[HSE06 + SOC] MgZn2Te3 [Cc], holes: Seebeck coefficient S at T = 900 K and doping concentration 1e+18 cm⁻³ = 632 μV/K, Seebeck coefficient S at T = 900 K and doping concentration 1e+19 cm⁻³ = 434 μV/K, Seebeck coefficient S at T = 900 K and doping concentration 1e+20 cm⁻³ = 242 μV/K, Seebeck coefficient S at T = 900 K and doping concentration 1e+21 cm⁻³ = 87 μV/K
[HSE06 + SOC] YAuSn [P6_3mc, no. 186], holes: Seebeck coefficient S at T = 900 K and doping concentration 1e+18 cm⁻³ = -19 μV/K, Seebeck coefficient S at T = 900 K and doping concentration 1e+19 cm⁻³ = -19 μV/K, Seebeck coefficient S at T = 900 K and doping concentration 1e+20 cm⁻³ = -11 μV/K, Seebeck coefficient S at T = 900 K and doping concentration 1e+21 cm⁻³ = 22 μV/K
[HSE06 + SOC] Ba2SnTe2S2 [P2_1/m, no. 11], electrons in the conduction band: Seebeck coefficient S at T = 900 K and doping concentration 1e+18 cm⁻³ = -577 μV/K, Seebeck coefficient S at T = 900 K and doping concentration 1e+19 cm⁻³ = -381 μV/K, Seebeck coefficient S at T = 900 K and doping concentration 1e+20 cm⁻³ = -200 μV/K, Seebeck coefficient S at T = 900 K and doping concentration 1e+21 cm⁻³ = -83 μV/K
[r2SCAN + SOC] BaAl2Ge2 [Pnma, no. 62], holes (remark: The undoped crystal's own electrons and holes change the coefficient by 10 μV/K or more up to 10²⁰ per cm³ at 300 K, up to 10²⁰ at 600 K and up to 10²⁰ at 900 K, and the second set's often at heavier doping and lower temperature too. Those values, of which some even have their sign reversed, hang on the overlap, and on giving electrons and holes the same relaxation time. r2SCAN can close a real gap. HSE06 gives these bands no gap): Seebeck coefficient S at T = 900 K and doping concentration 1e+18 cm⁻³ = -29 μV/K, Seebeck coefficient S at T = 900 K and doping concentration 1e+19 cm⁻³ = -27 μV/K, Seebeck coefficient S at T = 900 K and doping concentration 1e+20 cm⁻³ = 4 μV/K, Seebeck coefficient S at T = 900 K and doping concentration 1e+21 cm⁻³ = 76 μV/K
[HSE06 + SOC] Mg3Se2S [Immm, no. 71], electrons in the conduction band: Seebeck coefficient S at T = 900 K and doping concentration 1e+18 cm⁻³ = -582 μV/K, Seebeck coefficient S at T = 900 K and doping concentration 1e+19 cm⁻³ = -385 μV/K, Seebeck coefficient S at T = 900 K and doping concentration 1e+20 cm⁻³ = -197 μV/K, Seebeck coefficient S at T = 900 K and doping concentration 1e+21 cm⁻³ = -61 μV/K
[r2SCAN + SOC] Sc2(SO4)3 [R-3c, no. 167], electrons in the conduction band (remark: The electrons are so heavy that they may hop rather than move in bands, which the calculation assumes): Seebeck coefficient S at T = 900 K and doping concentration 1e+18 cm⁻³ = -878 μV/K, Seebeck coefficient S at T = 900 K and doping concentration 1e+19 cm⁻³ = -680 μV/K, Seebeck coefficient S at T = 900 K and doping concentration 1e+20 cm⁻³ = -482 μV/K, Seebeck coefficient S at T = 900 K and doping concentration 1e+21 cm⁻³ = -285 μV/K
[r2SCAN + SOC] GaAl4P5 [Imm2, no. 44], electrons in the conduction band: Seebeck coefficient S at T = 900 K and doping concentration 1e+18 cm⁻³ = -618 μV/K, Seebeck coefficient S at T = 900 K and doping concentration 1e+19 cm⁻³ = -420 μV/K, Seebeck coefficient S at T = 900 K and doping concentration 1e+20 cm⁻³ = -230 μV/K, Seebeck coefficient S at T = 900 K and doping concentration 1e+21 cm⁻³ = -91 μV/K
[r2SCAN + SOC] C14H16N2O8Zn [P-1, no. 2], electrons in the conduction band: Seebeck coefficient S at T = 900 K and doping concentration 1e+18 cm⁻³ = -706 μV/K, Seebeck coefficient S at T = 900 K and doping concentration 1e+19 cm⁻³ = -508 μV/K, Seebeck coefficient S at T = 900 K and doping concentration 1e+20 cm⁻³ = -309 μV/K, Seebeck coefficient S at T = 900 K and doping concentration 1e+21 cm⁻³ = -105 μV/K
[HSE06 + SOC] cubic BaTiO3, electrons in the conduction band: Seebeck coefficient S at T = 900 K and doping concentration 1e+18 cm⁻³ = -755 μV/K, Seebeck coefficient S at T = 900 K and doping concentration 1e+19 cm⁻³ = -557 μV/K, Seebeck coefficient S at T = 900 K and doping concentration 1e+20 cm⁻³ = -360 μV/K, Seebeck coefficient S at T = 900 K and doping concentration 1e+21 cm⁻³ = -171 μV/K
[HSE06 + SOC] Li4NH [I41/a], electrons: Seebeck coefficient S at T = 900 K and doping concentration 1e+18 cm⁻³ = -598 μV/K, Seebeck coefficient S at T = 900 K and doping concentration 1e+19 cm⁻³ = -403 μV/K, Seebeck coefficient S at T = 900 K and doping concentration 1e+20 cm⁻³ = -234 μV/K, Seebeck coefficient S at T = 900 K and doping concentration 1e+21 cm⁻³ = -151 μV/K
[r2SCAN + SOC] NaEr(PO4)F [C2/m, no. 12], holes (remark: The holes are so heavy that they may hop rather than move in bands, which the calculation assumes): Seebeck coefficient S at T = 900 K and doping concentration 1e+18 cm⁻³ = 892 μV/K, Seebeck coefficient S at T = 900 K and doping concentration 1e+19 cm⁻³ = 694 μV/K, Seebeck coefficient S at T = 900 K and doping concentration 1e+20 cm⁻³ = 496 μV/K, Seebeck coefficient S at T = 900 K and doping concentration 1e+21 cm⁻³ = 298 μV/K
[r2SCAN + SOC] Ba2Zn2Sb2O [P6_3/mmc, no. 194], electrons in the conduction band (remark: The undoped crystal's own electrons and holes change the coefficient by 10 μV/K or more up to 10¹⁸ per cm³ at 900 K, and the second set's often at heavier doping and lower temperature too. Those values hang on the gap, and on giving electrons and holes the same relaxation time. r2SCAN usually makes a gap too narrow. HSE06 gives these bands a gap of 0.85 eV): Seebeck coefficient S at T = 900 K and doping concentration 1e+18 cm⁻³ = -333 μV/K, Seebeck coefficient S at T = 900 K and doping concentration 1e+19 cm⁻³ = -422 μV/K, Seebeck coefficient S at T = 900 K and doping concentration 1e+20 cm⁻³ = -239 μV/K, Seebeck coefficient S at T = 900 K and doping concentration 1e+21 cm⁻³ = -85 μV/K